Simulation summary

Crystal & Space group & Method & Result \\
\hline
Cu2MnTi2O8 & #5 & r²SCAN+U, with HSE06's ε∞ & maximum phonon frequency ω_max at Γ (with NAC) 777 cm-1; static birefringence 1.89 \\
Zn3MnS4 & #121 & r²SCAN, with HSE06's ε∞ & maximum phonon frequency ω_max at Γ (with NAC) 345 cm-1 \\